Computed values

Compound	Symmetry	Functional	Remark	Result
NaBr (sodium bromide)	P6$_{3}$/mmc, No. 194	r²SCAN	-	unit cell volume (4 atoms) 128.2 Å³
BaCdGe	P63/mmc	r²SCAN	-	cell volume 183.7 Å³; number of atoms in the cell 6; volume per atom 30.61 Å³
NaAlF4	C2	r²SCAN	-	unit cell volume (Z = 6) 480.6 Å³
NbSi$_{3}$C$_{4}$	P3m1, No. 156	GGA-PBE	-	volume of the unit cell 181.9 Å³; number of formula units Z 2
YAgOSe	R$\bar{3}$m, No. 166	AM05	-	unit-cell volume (hexagonal axes, Z = 6) 434.9 Å³; volume per atom 18.12 Å³
wurtzite mercury sulfide	P6$_{3}$mc, No. 186	r²SCAN	doubtful	cell volume (Z = 2) 104.8 Å³; volume per atom 26.20 Å³
SrEu(CO$_{3}$)$_{2}$	Pmm2, No. 25	r²SCAN	-	unit cell volume (Z = 1) 115.6 Å³; volume per atom 11.56 Å³
LaScNb$_{2}$O$_{8}$	I$\bar{4}$, No. 82	GGA-PBEsol	-	unit cell volume 293.7 Å³; number of formula units Z 2
La$_{2}$Cu$_{2}$Sn$_{3}$	Cmcm, No. 63	r²SCAN	-	volume of the conventional unit cell 681.2 Å³; number of formula units Z 4
Ag$_{2}$In$_{2}$GeSe$_{6}$	Cc, No. 9	HSE	-	volume of the unit cell 1203 Å³; number of formula units Z 4; volume per atom 27.35 Å³
LuTe (lutetium monotelluride)	P4/nmm, No. 129	HISS	-	unit cell volume (4 atoms) 108.6 Å³
half-Heusler lithium zinc arsenide	-	r2SCAN+D3(BJ)	-	unit cell volume 201.4 Å³; number of formula units Z 4; volume per atom 16.78 Å³
SnSb3S3Br5	P1	r2SCAN+rVV10	-	conventional cell volume 338.3 Å³; number of formula units Z 1
K$_{2}$Ag$_{2}$SiTe$_{4}$	P2/c, No. 13	r2SCAN+rVV10	-	cell volume 562.3 Å³; number of formula units Z 2
NiAs-type MnSe	P63/mmc	PBE+U	-	unit cell volume 84.38 Å³; number of formula units Z 2
Ag6AsPS8	Pm	r²SCAN	-	unit cell volume (Z = 1) 351.4 Å³